{"compound": "V2SrO6", "space_group": "P-31m", "system": "hole transport", "method": "HSE06 with spin–orbit coupling", "Seebeck coefficient at 600 K (doping 1e+18 per cm³) [μV/K]": 799, "Seebeck coefficient at 600 K (doping 1e+19 per cm³) [μV/K]": 601, "Seebeck coefficient at 600 K (doping 1e+20 per cm³) [μV/K]": 405, "Seebeck coefficient at 600 K (doping 1e+21 per cm³) [μV/K]": 221}
{"compound": "C8H16N2O12Se2V2", "space_group": "P-1", "method": "r²SCAN+rVV10", "mean Bader basin volume (N) [Å³]": 8.5, "mean Bader basin volume (H) [Å³]": 5.3, "mean Bader basin volume (V) [Å³]": 7.3, "mean Bader basin volume (C) [Å³]": 7.6, "mean Bader basin volume (O) [Å³]": 15.4, "mean Bader basin volume (Se) [Å³]": 16.5}
{"compound": "RhKF6", "space_group": "R-3", "method": "SevenNet-0 (machine-learned potential)", "lowest optical phonon at the zone centre (negative if imaginary) [cm⁻¹]": 36.12}
{"compound": "LaSc3B4O12", "space_group": "C2/c", "method": "r2SCAN meta-GGA", "vibrational free energy (50 K) [meV/atom]": 97, "vibrational free energy (100 K) [meV/atom]": 96, "vibrational free energy (200 K) [meV/atom]": 89, "vibrational free energy (298 K) [meV/atom]": 76, "vibrational free energy (600 K) [meV/atom]": 6, "vibrational free energy (1000 K) [meV/atom]": -138}
{"compound": "RhNi2B", "space_group": "Cmcm", "method": "r2SCAN meta-GGA", "mean Bader basin volume (Ni) [Å³]": 9.8, "mean Bader basin volume (Rh) [Å³]": 14.0, "mean Bader basin volume (B) [Å³]": 6.7}
{"compound": "MnCoB", "space_group": "Pnma", "system": "(013) surface", "method": "r2SCAN meta-GGA", "surface energy [J/m2]": 2.68}
{"compound": "Zn3NiSr2", "space_group": "Pmm2", "method": "r2SCAN meta-GGA", "permittivity at 633 nm (ε1)": -11, "permittivity at 633 nm (ε2)": 11}
{"compound": "ScHoS3", "space_group": "Pnma", "method": "HSE06 hybrid DFT", "remark": "4f levels left out", "calculated band gap [eV]": 2.72}
{"compound": "C12H6MnN2O4", "space_group": "C2/c", "method": "r²SCAN+rVV10 shifted to the HSE06 gap", "refractive index at 589 nm (nearly perpendicular to the ab plane)": 1.59, "refractive index at 589 nm (along b)": 1.90, "refractive index at 589 nm (at 9° from a)": 2.00}
{"compound": "Eu2PBr(10-10) slab", "space_group": "R-3m", "system": "6.1 Å film", "method": "DFT (PBEsol)", "mean distance to the nearest neighbour [Å]": 2.836, "distance between the film's outermost nuclei [Å]": 6.623, "shortest distance between two atoms [Å]": 2.743}
{"compound": "CuIr2Y2", "space_group": "Immm", "system": "on the lattice of Y2Ir2Ag", "method": "DFT-LDA", "density of states within about 0.2 eV of the Fermi level [states/eV per atom]": 0.534}
{"compound": "LaYRu2Zn", "space_group": "Imm2", "method": "r2SCAN meta-GGA", "resistivity times mean free path along worst axis [×10⁻¹⁶ Ω m²]": 20.1}
{"compound": "VNb2Hf2C5", "space_group": "R-3m", "system": "tantalum on the niobium site, 1 in 8", "method": "PET-OMat-S (machine-learned potential)", "substitution energy [eV]": -0.32}
{"compound": "tetragonal In2S3", "system": "conduction-band electrons", "method": "r²SCAN with spin–orbit coupling", "Seebeck coefficient at 600 K (doping 1e+18 per cm³) [μV/K]": -374, "Seebeck coefficient at 600 K (doping 1e+19 per cm³) [μV/K]": -188, "Seebeck coefficient at 600 K (doping 1e+20 per cm³) [μV/K]": -59}
{"compound": "ZnIr2Co", "space_group": "R3m", "method": "r2SCAN meta-GGA", "calculated band gap with spin-orbit coupling [eV]": 0.00}
{"compound": "HgZrSc4", "space_group": "P4/mmm", "method": "r2SCAN meta-GGA", "calculated band gap [eV]": 0.00}